DFT results

When NiGeTaO6 (P42nm) is calculated with HSE06, the computed energy gap is 1.69 eV.
When ScGe2SbTe5 (P3m1) (at 3 GPa) is calculated with GW (G₀W₀@HSE06) (remark: doubtful), the computed energy gap is 0.42 eV.
We ran PBEsol on antifluorite Na2S and found that its computed energy gap is 2.41 eV.
We ran GW (G₀W₀@PBE) on Be2Hg2STe3 (Pmm2) (-1% biaxial strain in the (001) plane) and found that its computed energy gap is 0.61 eV.
We ran HSE06 on NaHfAsSe (R3m, no. 160) and found that its computed energy gap is 0.98 eV.
We ran r²SCAN on Ti4WBi2 (I4/mcm, no. 140) and found that its computed energy gap is 0.00 eV.
When LaTa2Ge2 (I4/mmm, no. 139) is calculated with HSE06, the computed energy gap is 0.00 eV.
We ran HSE06+D3 on CF4 phase II ((001) biaxial strain, ε = +1.5%) and found that its computed energy gap is 11.76 eV.
When CuZn2AlS4 (I-42m, no. 121) is calculated with HSE06, the computed energy gap is 3.10 eV.
When C12H5Cl2N5O7 (P-1, no. 2) is calculated with HSE06, the computed energy gap is 3.05 eV.
We ran HSE06 on Ca2Mn2Si2C (C2/m, no. 12) and found that its computed energy gap is 0.00 eV.
We ran r²SCAN on Ca2Cu2Sn (C2/c, no. 15) and found that its computed energy gap is 0.00 eV.